Calculated properties

* Ag6ClInO8 [Fm-3m]: DFT (r2SCAN) colour CIELAB (L*) 64, colour CIELAB (a*) -10, colour CIELAB (b*) -6, colour CIELAB (C*) 11
* Y2Ni3Ga [P63/mmc]: DFT (r2SCAN) colour CIELAB (L*) 82, colour CIELAB (a*) 0.00, colour CIELAB (b*) 5, colour CIELAB (C*) 5
* IrLaPdSn2 [P4/nmm]: DFT (r2SCAN) colour CIELAB (L*) 72, colour CIELAB (a*) 3, colour CIELAB (b*) 5, colour CIELAB (C*) 6
* DyGeTi [P4/nmm]: DFT (r2SCAN) colour CIELAB (L*) 74, colour CIELAB (a*) 2, colour CIELAB (b*) -4, colour CIELAB (C*) 5
* In2LaZn [Cmcm]: DFT (r2SCAN) colour CIELAB (L*) 82, colour CIELAB (a*) 0.00, colour CIELAB (b*) 0.00, colour CIELAB (C*) 1
* Au3Pd4Pt [I4/mmm]: DFT (r2SCAN) colour CIELAB (L*) 83, colour CIELAB (a*) 0.00, colour CIELAB (b*) 5, colour CIELAB (C*) 5
* Fe4MoRh [F-43m]: DFT (r2SCAN) colour CIELAB (L*) 83, colour CIELAB (a*) 2, colour CIELAB (b*) 1, colour CIELAB (C*) 2
* LaRuSn [Pnma]: DFT (r2SCAN) colour CIELAB (L*) 75, colour CIELAB (a*) -1, colour CIELAB (b*) -2, colour CIELAB (C*) 2
* Fe4TiV [F-43m]: DFT (r2SCAN) colour CIELAB (L*) 83, colour CIELAB (a*) 2, colour CIELAB (b*) 8, colour CIELAB (C*) 8
* Fe3Zr5 [P4/mmm]: DFT (r2SCAN) colour CIELAB (L*) 79, colour CIELAB (a*) 3, colour CIELAB (b*) 1, colour CIELAB (C*) 3
* Ga2Ir2MnNiTi2 [P-4m2]: DFT (r2SCAN) colour CIELAB (L*) 77, colour CIELAB (a*) 1, colour CIELAB (b*) 0.00, colour CIELAB (C*) 1
* RhSnTe4 [C2/m]: r2SCAN+rVV10 colour CIELAB (L*) 76, colour CIELAB (a*) 0.00, colour CIELAB (b*) -5, colour CIELAB (C*) 5
* La5PdRu2 [I4/mcm]: DFT (r2SCAN) colour CIELAB (L*) 82, colour CIELAB (a*) -1, colour CIELAB (b*) 4, colour CIELAB (C*) 4
* LaIrGeP [P4/nmm]: DFT (r2SCAN) colour CIELAB (L*) 71, colour CIELAB (a*) -3, colour CIELAB (b*) -1, colour CIELAB (C*) 3
* CrIr2Ni [Pmmm]: DFT (r2SCAN) colour CIELAB (L*) 86, colour CIELAB (a*) 1, colour CIELAB (b*) 2, colour CIELAB (C*) 2
* LuAgSn [P-62m]: DFT (r2SCAN) colour CIELAB (L*) 77, colour CIELAB (a*) -3, colour CIELAB (b*) 0.00, colour CIELAB (C*) 3
* AlMnNi2 [I4/mmm]: DFT (r2SCAN) colour CIELAB (L*) 73, colour CIELAB (a*) -1, colour CIELAB (b*) 3, colour CIELAB (C*) 3
* Cu2TiZn [F-43m]: DFT (r2SCAN) colour CIELAB (L*) 73, colour CIELAB (a*) -3, colour CIELAB (b*) 9, colour CIELAB (C*) 9
* Ag2InMg3 [P4/mmm]: DFT (r2SCAN) colour CIELAB (L*) 94, colour CIELAB (a*) -1, colour CIELAB (b*) 4, colour CIELAB (C*) 4
* Ba3BiO9Sn2 [P-3m1]: DFT (r2SCAN) colour CIELAB (L*) 45, colour CIELAB (a*) -1, colour CIELAB (b*) -3, colour CIELAB (C*) 3
* Sn2TaTi5 [P-4m2]: DFT (r2SCAN) colour CIELAB (L*) 78, colour CIELAB (a*) 1, colour CIELAB (b*) 3, colour CIELAB (C*) 3